Formula; Space group; Theory; Remark; Magnetic moment [μB per formula unit]
praseodymium vanadium oxide (PrVO3); #221; PBEsol+U+SOC; -; 0.27
Cl32InRe7Se8Te8; #1; HSE06+D3; -; 0.00
MnIrGa; I-4m2; r2SCAN; -; 0.00
Ta-Pt-Cu compound TaPt8Cu3; #12; r2SCAN; -; 0.00
molybdenum gallium boride (Mo3Ga2B4); #47; r2SCAN; -; 0.00
lanthanum aluminum oxide (La3Al5O12); #230; r2SCAN; -; 0.00
Fe-Cu-Ga compound FeCu2Ga; #123; MS-PBEl; other calculations of this phase find no net moment; 1.72
calcium chromium tungsten oxide (Ca2CrWO6); #2; r2SCAN+U; -; 0.00
Co-Pt-Ni compound Co2Pt3Ni4; #12; r2SCAN; -; 8.27
MnRhVSe4; P1; r2SCAN; -; 0.00
samarium lutetium bismuth antimonide (Sm2Lu2BiSb); #107; r2SCAN; "4f moments left out; the magnetic order is undecided"; 1.08
Mn-Pd-Sn compound Mn2Pd7Sn3; #164; r2SCAN; the magnetic order is undecided; 8.84
As2Rb5Sb2; #12; r2SCAN; -; 0.00
CaIn2As2; P63/mmc; r2SCAN; -; 0.00
nickel copper gallium silicide (Ni6Cu3Ga2Si); #164; r2SCAN; -; 0.00
Co-Fe-Sn compound Co2FeSn; #123; r2SCAN+SOC; another spin order may be lower; 5.90
chromium iron arsenide (CrFe3As3); #12; r2SCAN+rVV10; the magnetic order is undecided; 2.33
Zr6IrSn; Pm-3; r2SCAN; -; 0.46
cobalt zinc gallium germanide (Co2ZnGa4Ge); #2; rev-vdW-DF2; -; 0.00
CI2Sc2; #166; r2SCAN+rVV10; -; 0.00
platinum oxide (PtO2); #60; r2SCAN+rVV10; -; 0.00
calcium scandium oxide (Ca3Sc2O6); #167; HSE06; -; 0.00
HgSSeZn; #160; HSE06+D3; -; 0.00
Cu12TaNb3Te16; I-43m; HSEsol; -; 0.00